Simulation summary

At the r2SCAN+rVV10 level, a-SiNH (atomic ratio Si:N:H = 77:11:12, mass density 2.346 g cm⁻³) (remark: a learned potential made the glass) shows a harmonic heat capacity (500 K) of 0.909 J/(g K) and a harmonic heat capacity (600 K) of 0.945 J/(g K).
According to r2SCAN+rVV10, a-Si0.51B0.36Y0.13O1.76 (remark: a learned potential made the glass) has a harmonic heat capacity (500 K) of 0.912 J/(g K) and a harmonic heat capacity (600 K) of 0.975 J/(g K).